Calculations on holes in magnesium metavanadate (C2/c) with r2SCAN with spin–orbit coupling yield a 900 K Seebeck coefficient when doped to 1e+18 carriers per cubic centimeter of 818 μV/K, a 900 K Seebeck coefficient when doped to 1e+19 carriers per cubic centimeter of 619 μV/K, a 900 K Seebeck coefficient when doped to 1e+20 carriers per cubic centimeter of 422 μV/K and a 900 K Seebeck coefficient when doped to 1e+21 carriers per cubic centimeter of 228 μV/K.

With r2SCAN with spin–orbit coupling, we obtain for n-type carriers in neodymium oxyselenide (P3̄m1) a 900 K Seebeck coefficient when doped to 1e+18 carriers per cubic centimeter of -638 μV/K, a 900 K Seebeck coefficient when doped to 1e+19 carriers per cubic centimeter of -441 μV/K, a 900 K Seebeck coefficient when doped to 1e+20 carriers per cubic centimeter of -248 μV/K and a 900 K Seebeck coefficient when doped to 1e+21 carriers per cubic centimeter of -93 μV/K.

Calculations on electrons in BaTaS3 (P63/mmc) with r2SCAN with spin–orbit coupling (remark: The undoped crystal's own electrons and holes change the coefficient by 10 μV/K or more up to 10²¹ per cm³ at 300 K, up to 10²¹ at 600 K and up to 10²¹ at 900 K, and the second set's often at heavier doping and lower temperature too. Those values, of which some even have their sign reversed, hang on the overlap, and on giving electrons and holes the same relaxation time. r2SCAN can close a real gap) yield a 900 K Seebeck coefficient when doped to 1e+18 carriers per cubic centimeter of 4 μV/K, a 900 K Seebeck coefficient when doped to 1e+19 carriers per cubic centimeter of 4 μV/K, a 900 K Seebeck coefficient when doped to 1e+20 carriers per cubic centimeter of 5 μV/K and a 900 K Seebeck coefficient when doped to 1e+21 carriers per cubic centimeter of 11 μV/K.

With HSE06 with spin–orbit coupling, we obtain for holes in 3R β-CuSCN (R3m) a 900 K Seebeck coefficient when doped to 1e+18 carriers per cubic centimeter of 686 μV/K, a 900 K Seebeck coefficient when doped to 1e+19 carriers per cubic centimeter of 488 μV/K, a 900 K Seebeck coefficient when doped to 1e+20 carriers per cubic centimeter of 293 μV/K and a 900 K Seebeck coefficient when doped to 1e+21 carriers per cubic centimeter of 120 μV/K.